First-principles data

Calculations on ordered LaCu2Ga0.5Al0.5 (P-3m1) with r²SCAN yield a ΔEf of -0.34 eV atom⁻¹.
With r²SCAN+U, we obtain for V2Gd2O7 (P-1) a ΔEf of -3.12 eV atom⁻¹.
With r²SCAN+SOC, we obtain for Au2MgSiS4 (Pmn21) (remark: doubtful: it includes the strain energy of another functional's geometry) a ΔEf of -0.64 eV atom⁻¹.
Calculations on kagome-staircase V2Ni3O8 with r²SCAN0 yield a ΔEf of -2.31 eV atom⁻¹.
With r²SCAN, we obtain for Ga2NiCo4Cu (R-3m) a ΔEf of -0.02 eV atom⁻¹.
Calculations on Al2Sr5Sb6 (Pbam) with r²SCAN+rVV10 yield a ΔEf of -0.99 eV atom⁻¹.
Calculations on YLa5S6 (C2/m) with r²SCAN yield a ΔEf of -2.40 eV atom⁻¹.
Calculations on Al2ZnSiN4 (Pm) with rev-vdW-DF2 (remark: doubtful: it includes the strain energy of another functional's geometry) yield a ΔEf of -1.20 eV atom⁻¹.
Calculations on CuGeAsTe (R3m) with r²SCAN+rVV10 yield a ΔEf of -0.04 eV atom⁻¹.
Calculations on Sc3CrO6 (R-3) with r²SCAN yield a ΔEf of -3.51 eV atom⁻¹.
With r²SCAN+rVV10, we obtain for CuAcSb2 (P4/nmm) a ΔEf of -0.81 eV atom⁻¹.
Calculations on TaRh2Al (P4/mmm) with GGA-PBEsol yield a ΔEf of -0.81 eV atom⁻¹.
Calculations on HfZr2CN2 (Immm) with GAM yield a ΔEf of -0.85 eV atom⁻¹.
Calculations on BiTb2Tl3Se6 (C2/m) with r²SCAN+rVV10 yield a ΔEf of -1.24 eV atom⁻¹.
Calculations on beta-UO3 with revPBE+D3 yield a ΔEf of -2.79 eV atom⁻¹. As measured, it has a formation enthalpy of -1220.3 kJ/mol (β, 298.15 K, solution calorimetry).
With r²SCAN+U, we obtain for Ta2Cu2O7 (C2/c) a ΔEf of -2.23 eV atom⁻¹.
Calculations on BaPd6Sb4 (P-6m2) with r²SCAN yield a ΔEf of -0.57 eV atom⁻¹.
Calculations on Ba4Bi2O (I4mm) with r²SCAN+rVV10 yield a ΔEf of -1.73 eV atom⁻¹.
With r²SCAN+U, we obtain for Fe7Li5O12 (C2) a ΔEf of -1.84 eV atom⁻¹.
With r²SCAN, we obtain for CuPt2NiCo2 (I4/mmm) a ΔEf of -0.11 eV atom⁻¹.
Calculations on HfLi2Rb2Se4 (C222) with GGA-PBEsol yield a ΔEf of -1.28 eV atom⁻¹.
Calculations on In2PSb (Cm) with rSCAN (remark: doubtful: it includes the strain energy of another functional's geometry) yield a ΔEf of -0.28 eV atom⁻¹.
Calculations on In2Pd4La (I4/mmm) with PET-MAD-S 1.6 (machine-learned potential) yield a ΔEf of -0.75 eV atom⁻¹.
Calculations on ordered Hg0.125Zn0.875S (P3m1) with r²SCAN+D4 (remark: doubtful: it includes the strain energy of another functional's geometry) yield a ΔEf of -0.91 eV atom⁻¹.
Calculations on Ta2PbO6 (P4/mmm) with r²SCAN yield a ΔEf of -2.73 eV atom⁻¹.
Calculations on C6H5NO7PbS (P-1) with r²SCAN+rVV10 yield a ΔEf of -0.60 eV atom⁻¹.
With r²SCAN, we obtain for Cs2Cr2UO15N2 (P-1) a ΔEf of -1.73 eV atom⁻¹.
Calculations on SnInGeN3 (Pmn2_1) (without spin polarization) with r²SCAN+rVV10 yield a ΔEf of -0.08 eV atom⁻¹.
Calculations on GaRbO2 (I-42d) with HSE yield a ΔEf of -1.86 eV atom⁻¹.
Calculations on ordered YPt2In0.5Ga0.5 (P-3m1) with HSE (remark: doubtful: it includes the strain energy of another functional's geometry) yield a ΔEf of -1.17 eV atom⁻¹.
With RPA@r²SCAN, we obtain for Au5Ba (P6/mmm) a ΔEf of -0.31 eV atom⁻¹.
With r²SCAN, we obtain for InGe3N3 (C2/c) a ΔEf of 0.05 eV atom⁻¹.